Calculated properties

When τ-boride Sc2Ni21B6 is calculated with r2SCAN, the states at the Fermi level is 0.51 per eV per atom.

When Sn4Ge2Se3Te3 (space group P2/m) (-1% biaxial strain in the (001) plane) is calculated with r2SCAN, the lattice constant a is 7.311 Å, the lattice constant b is 4.240 Å, the lattice constant c is 10.65 Å, the density is 6.234 g/cm³, the mean distance to the nearest neighbour is 2.963 Å and the shortest distance from Sn to its first shell of neighbours is 2.980 Å.

We ran r2SCAN with HSE06 band edges on a Sr vacancy in Sr2GaSbO6 (space group I4/m) and found that its emission width at 300 K (electron capture at charge -1) is 0.63 eV.

We ran HSE06 + spin-orbit coupling on mobile electrons in LaAg(CO3)2 (space group C2/c) and found that its Seebeck coefficient at 300 K (doping 1e+18 per cm³) is -470 μV/K, its Seebeck coefficient at 300 K (doping 1e+19 per cm³) is -275 μV/K, its Seebeck coefficient at 300 K (doping 1e+20 per cm³) is -108 μV/K and its Seebeck coefficient at 300 K (doping 1e+21 per cm³) is -23 μV/K.

We ran r2SCAN with HSE06 band edges on S on Si's site in Ag2HgSiS4 (space group Pmn21) and found that its unpaired electrons (charge +2) is 0.00, its unpaired electrons (charge +1) is 1, its unpaired electrons (charge 0) is 0.00 and its unpaired electrons (charge -2) is 0.00.

We ran r2SCAN+rVV10 on LaNbSi (space group P4/nmm) and found that its shear modulus is 36 GPa and its Young's modulus is 92 GPa.

When C10H6Cl2N2S2 (space group P-1) is calculated with r2SCAN+rVV10, the bulk modulus is 14 GPa.

We ran r2SCAN+rVV10 with HSE06 band edges on a native Tl interstitial in TlBiTe2 (thallium bismuth telluride) (space group R-3m) and found that its transition level above valence band (+1/0) is 0.67 eV and its transition level below conduction band (+1/0) is 0.00 eV.